First-principles data

r2SCAN run on Al6Si5 (R-3c, no. 167) finished: cell volume V (hexagonal axes, 66 atoms) = 1268 Å³, volume per atom = 19.21 Å³
r2SCAN run on Mn2Ni2AuSn2 (P-4m2) finished: cell volume (Z = 1) = 118.6 Å³
HSE06 run on Br10NiY6 (P-1, no. 2) finished: cell volume V (17 atoms) = 547.5 Å³
PBEsol run on F6SrV (R-3m, no. 166) finished: conventional cell volume (hexagonal axes, 24 atoms) = 302.0 Å³